Computed values

1. Sb2Sr2CaFe2O8 (I4/mmm): DFT-HSE06 (remark: another spin order may be lower) total magnetic moment 8.28 μB/formula unit
2. Y2Ru (Pnnm): DFT-r2SCAN total magnetic moment 0.00 μB/formula unit
3. CuZn3O3 (P21212): DFT-r2SCAN total magnetic moment 0.00 μB/formula unit
4. Mn3V9Si4 (Pm-3m): DFT-r2SCAN (remark: doubtful; another spin order may be lower) total magnetic moment 8.13 μB/formula unit
5. SrVO3 (P21/m): DFT-PBEsol total magnetic moment 1.0 μB/formula unit
6. Al3B2P3O12(PO4)2 (I-4): DFT-r2SCAN total magnetic moment 0.00 μB/formula unit
7. TeSe2 (P-3m1): optB86b-vdW total magnetic moment 0.00 μB/formula unit
8. Fe4Co6MnPd5 (P-1): DFT-r2SCAN (remark: another spin order may be lower) total magnetic moment 28.10 μB/formula unit
9. Ru2IrCo (P3m1): DFT-r2SCAN (remark: another spin order may be lower) total magnetic moment 2.05 μB/formula unit
10. NaSrFeIrO6 (R3): PBE0 total magnetic moment 0.00 μB/formula unit
11. AgNiCoO4 (P21): HSEsol total magnetic moment 0.00 μB/formula unit
12. Pb6La2HfSn2Te13 (P-1): r²SCAN+rVV10 total magnetic moment 0.00 μB/formula unit
13. PbCaFeNbO6 (F-43m): DFT-PBE (remark: doubtful; another spin order may be lower) total magnetic moment 2.55 μB/formula unit
14. NaReN2 (P-6m2): DFT-r2SCAN total magnetic moment 0.00 μB/formula unit
15. La3Te3S (R3c): r²SCAN+rVV10 total magnetic moment 0.00 μB/formula unit
16. NaSnN (P63mc): rev-vdW-DF2 total magnetic moment 0.00 μB/formula unit